| Crystal | Symmetry | Method | Result |
|---|---|---|---|
| NbBr5 | P-1 | r2SCAN+D4 | conventional cell volume (12 atoms) 381.0 Å³ |
| Ag2HfSO6 | R3 | TPSS | volume of the unit cell (hexagonal axes) 374.6 Å³; number of atoms in the cell 30 |